{"compound": "Be2PH", "space_group": "No. 11", "method": "r²SCAN+rVV10", "density [g/cm³]": 1.89, "energy above competing phases [meV/atom]": 86, "cohesive energy [eV/atom]": 3.57}